Computed values

formula; symmetry; system; functional; adsorption energy of F by RPBE [eV]
Co3S4; Fd-3m; (1 0 0) facet, slab: large; RPBE; 0.748